When LiSr15Cu8Ir8O48 (space group P1) is calculated with r2SCAN+U, the net moment per formula unit is 0.35 μB.
When cesium aluminate (CsAlO2) (space group C2/c) is calculated with DFT (r2SCAN), the total magnetic moment is 0.00 μB per formula unit.